Q: What does r²SCAN give for CuGa5 [P2_1/m, no. 11]?
A: The ε_2 at 3 eV excluding the intraband (Drude) term is 17 and the ε_2 at 5 eV excluding the intraband (Drude) term is 4.4.

Task: estimate the r2SCAN and HSE06 result for Ag2P2O7 [C2/m, no. 12].
Answer: wavenumber of the highest-lying longitudinal polar phonon 1233 cm^-1

Q: What does r2SCAN and r2SCAN+rVV10 give for ZnInAlTe3Se [P1, no. 1] (remark: signs depend on the cell's orientation)?
A: The Pockels tensor component r32 is -0.57 pm/V, the Pockels tensor component r51 is 0.53 pm/V, the Pockels tensor component r22 is -0.49 pm/V, the Pockels tensor component r12 is -0.23 pm/V, the Pockels tensor component r11 is 0.13 pm/V and the Pockels tensor component r53 is -0.12 pm/V.

Task: estimate the r²SCAN result for Zr6AuIn [P4/mmm].
Answer: volume 21.6 A^3/atom

Q: What does r²SCAN give for ordered ZnTe0.5S0.5 [Cm, no. 8] (600 K)?
A: The phonon thermal conductivity along the a axis is 4.4 W/(m·K), the lattice thermal conductivity along [010] is 5.2 W/(m·K) and the κ_lat (c axis) is 4.5 W/(m·K).

Task: estimate the r²SCAN result for RuSbTe [P2_1, no. 4].
Answer: convex hull distance ΔE_hull 11 meV/atom, atomization energy per atom 4.07 eV per atom, density 8.67 g/cc and formation energy per atom including spin-orbit coupling -0.360 eV per atom
When RuSbTe (arsenopyrite type, P21/c) is measured, the density is 8.87 g/cm³ (298 K, X-ray density).

Task: estimate the HSE result for FrCuNiF6 [Imma].
Answer: maximum absolute local magnetic moment on Ni (atomic-sphere integration) 1.68 μB, maximum absolute local magnetic moment on Cu (atomic-sphere integration) 1.26 μB and maximum absolute local magnetic moment on F (atomic-sphere integration) 0.18 μB

Q: What does r²SCAN give for Gd2Si4CN6 [P21/c]?
A: The largest spin magnetic moment in an atom-centered sphere is 6.88 μB and the energy change from the most favourable altermagnetic order to the most favourable competing order is -0.6 meV per magnetic atom.